First-principles data

formula  space group  functional  excess of the least direct gap over the band gap in PBEsol-1/2 [eV]
cubic CdZn₃Se₄  P-43m  PBEsol-1/2  0.00